* BaSr3Ti4O12 (space group I4mm), O vacancy, site 8c at 0.25 0.25 0.51: DD-RSH-CAM (remark: further charges may be stable; By its imaginary polar vibration the perfect crystal would distort at 0 K, and these numbers are for the undistorted form) spectral width of the emission at T = 300 K (h⁺ capture, initial q = +1) 0.73 eV
* B2SeS2 (space group I41md): r²SCAN electron band mass 0.54 m_0
* CaMg2Bi2 (0001) [P-3m1] covered by SnS2 (0001) [P-3m1]: r2SCAN+rVV10 interface separation energy 0.483 J/m2, shortest nearest-neighbor distance across the interface 2.59 angstrom, interface dipole 1.23 eV
* Sr3GaTi2O9 (space group P-3m1): r²SCAN partial DOS of Sr 4d states at EF per eV and Sr atom 0.026, partial DOS of Ga 4s states at EF per eV and Ga atom 0.00, partial DOS of Ga 4p states at EF per eV and Ga atom 0.005, partial DOS of Ti 3d states at EF per eV and Ti atom 0.005, partial DOS of O 2p states at EF per eV and O atom 0.47
* Li2Pt (space group P6/mmm): r²SCAN unscreened free-electron (Drude) plasma energy 5.97 eV, lowest bare plasma energy over all polarisations 3.94 eV, lowest plasmon energy 7.78 eV, onset of interband transitions 0.70 eV, total solar absorptance of an opaque surface 43 %
* (10-10) HoCuPb surface (space group P63mc), CuPb termination above 2 Ho: r²SCAN vacuum work function 4.5 eV
* SrWF6 (space group R-3): r2SCAN+U magnitude of the W spin magnetic moment with spin-orbit coupling 0.93 Bohr magnetons, net spin moment with SOC 1.94 μB per formula unit
* CaZrIr4 (space group F-43m): r²SCAN imaginary part of the dielectric constant due to interband transitions at 3 eV 14, imaginary part of the dielectric constant due to interband transitions at 5 eV 7.3
* SrInAsO (space group P63mc): r²SCAN As 4p PDOS per atom integrated over occupied states 4.1, band center ε_4p − E_VBM of occupied As states -1.99 eV, O 2p PDOS per atom integrated over occupied states 5.2, band center ε_2p − E_VBM of occupied O states -2.68 eV
* SrScIrO6 (space group P312): r²SCAN imaginary part of the dielectric constant due to interband transitions at 0.5 eV 11, imaginary part of the dielectric constant due to interband transitions at 0.75 eV 0.57, imaginary part of the dielectric constant due to interband transitions at 1 eV 0.00, imaginary part of the dielectric constant due to interband transitions at 1.25 eV 0.27, imaginary part of the dielectric constant due to interband transitions at 1.5 eV 2.6, imaginary part of the dielectric constant due to interband transitions at 2 eV 6.6
* Ca2TeSeS2 (space group Pm), keeping the Ba2TeSeS2 lattice: MS-PBEl theoretical min. direct gap 1.513 eV
* Sc6SiTe3S2 (space group C2/m): r²SCAN lightness in the CIE L*a*b* color space 66, colour parameter a* 3, b* coordinate in CIELAB colour space 6, chroma (C*ab) 7
* SrCaTa3NbSi8O28 (space group P1): r²SCAN formation energy -3.1 eV/atom
* Sr2Pt3CuSb4 (space group P-4m2): r²SCAN small-sphere absorption in water over the 400–700 nm range 22 μm²/μm³, small-sphere absorption in water over the 700–1350 nm range 7.5 μm²/μm³
* Ni7Ga2O10 (space group P-1): r2SCAN+U energy relative to the most stable decomposition products 61 meV atom⁻¹
* antiperovskite Ca3SbN: r²SCAN cV(298 K) 0.442 kJ/(kg K)
* OsC3O3I2 (space group C2/m): r2SCAN+rVV10 electron band mass 3.70 m_0
* Rb2TbNpO6 (space group Fm-3m): HSE (remark: 4f levels left out) theoretical energy band gap 3.1 eV
* CsCl3 (space group R-3m): HSE theoretical energy band gap 3.9 eV
* BiGa2Te4 (space group I4/m): r2SCAN+rVV10 electron density-of-states effective mass 0.88 m_0, effective conduction band density of states (300 K) 2.1e+19 cm⁻³, E(next same-spin CB) − E(lowest CB) 1.30 eV, valence-band hole effective mass 0.52 m_0, hole density-of-states effective mass 2.2 m_0, Nv at 300 K 8.3e+19 cm⁻³
* A15 V3Sb, Sb-site Sn, 1 of 8 replaced: r2SCAN+D3(BJ)+SOC N(E) within ~0.4 eV of EF 0.792 states/eV per atom
* Zr3Ru3Ge2B (space group P-62m): r²SCAN B0 197 GPa
* EuMgCdAs2 (space group P3m1): r²SCAN avg. Bader charge (Eu) 1.38 e, avg. Bader charge (Mg) 1.60 e, avg. Bader charge (Cd) 0.38 e, avg. Bader charge (As) -1.68 e
* PuPO4 (space group P21/c): r2SCAN shifted to the HSE06 gap refractive index n (λ → ∞) 1.81, electronic part of the relative permittivity (εel) 3.29, index of refraction at 589 nm 1.84, zero-frequency electronic birefringence Δn(0) 0.027, birefringence Δn at 589 nm 0.025, Abbe number (νd) 44
* Tl2MnI2Br2 (space group C2/m): r2SCAN+U+rVV10 shifted to the HSE06 gap refractive index n (λ → ∞) 2.22, electronic part of the relative permittivity (εel) 4.94, index of refraction at 589 nm 2.34, zero-frequency electronic birefringence Δn(0) 0.064, birefringence Δn at 589 nm 0.080, Abbe number (νd) 14
* Ag3In (space group I4/mmm): r²SCAN partial DOS of Ag 4d states at EF per eV and Ag atom 0.044, partial DOS of In 5s states at EF per eV and In atom 0.086, partial DOS of In 5p states at EF per eV and In atom 0.54
* (110) Mn5Co surface (space group Cmmm), a half-occupied layer of Mn termination above Mn, Mn and Co: r²SCAN E_surf 1.9 J/m2
* TaPtSi (space group Pnma): r²SCAN stiffness matrix element C44 86.4 GPa, stiffness matrix element C55 88.9 GPa, stiffness matrix element C66 83.6 GPa
* AgMoO3F (space group P21/m), mobile electrons: r2SCAN+SOC (S²σ/τ)_max at T = 300 K 20 ×10¹⁰ W/(m K² s), (S²σ/τ)_max at T = 600 K 34 ×10¹⁰ W/(m K² s), (S²σ/τ)_max at T = 900 K 34 ×10¹⁰ W/(m K² s)
* ZnCN2 (space group I-42d): evGW0 from r2SCAN smallest direct gap from eigenvalue self-consistent GW0 6.41 eV
* La[B(OH)4](SO4)·H2O (space group P-1): HSE theoretical min. direct gap 7.83 eV, theoretical electronic band gap Eg with SOC included 7.71 eV
* MnAl (space group Pm-3m), +1.6% biaxial strain in the (110) plane, other dimensions held: HSE magnetic moment per atom 1.8 Bohr magnetons per atom